Formula  Symmetry  Theory  Result
ZrGeO4  Pmn21, no. 31  r2SCAN meta-GGA  unit cell volume 132.9 Å³; number of formula units Z 2
Ag2CdSiSeTe3  Cm, no. 8  r2SCAN meta-GGA  unit cell volume (16 atoms) 480.0 Å³